First-principles data

AgGaS$_{0.208}$Se$_{1.792}$ in I$\bar{4}$2d, random alloy by HSE06 hybrid DFT → theoretical E$_{g}$^SOC 1.44 eV, theoretical band gap bowing parameter 0.19 eV
CaCu$_{4}$Sb$_{2}$ in R$\bar{3}$m by HSE06 hybrid DFT → theoretical E$_{g}$^SOC 0.00 eV
RhAu$_{6}$Zn$_{12}$ in R$\bar{3}$m by r2SCAN meta-GGA → theoretical E$_{g}$^SOC 0.00 eV
PdAu$_{5}$Zn$_{6}$ in Immm by r2SCAN meta-GGA → theoretical E$_{g}$^SOC 0.00 eV
RbBi4S6 in Cmcm by r2SCAN+rVV10 → theoretical E$_{g}$^SOC 0.00 eV
BaMg$_{2}$AuZn in I4mm by r2SCAN meta-GGA → theoretical E$_{g}$^SOC 0.00 eV
L21 Au2InTb by r2SCAN meta-GGA (remark: 4f levels left out) → theoretical E$_{g}$^SOC 0.00 eV
B$_{0.875}$Ga$_{0.125}$N in P6$_{3}$/mmc, random alloy by HSE06 hybrid DFT (remark: The cell didn't keep the structure that is given, since its atoms moved up to 1.2 Å from their sites, so its values are those of a distorted form) → theoretical E$_{g}$^SOC 5.19 eV
Li$_{4}$Ce$_{3}$PaSe$_{8}$ in R$\bar{3}$m by r2SCAN meta-GGA → theoretical E$_{g}$^SOC 0.00 eV
TmRe$_{2}$ in P6$_{3}$/mmc by r2SCAN meta-GGA (remark: 4f levels left out) → theoretical E$_{g}$^SOC 0.00 eV
ordered HgTe$_{0.75}$Se$_{0.25}$ in Pmn2$_{1}$ by HSE06 hybrid DFT → theoretical E$_{g}$^SOC 0.00 eV
VCr$_{2}$Pt$_{9}$ in P4/mmm by r2SCAN meta-GGA → theoretical E$_{g}$^SOC 0.00 eV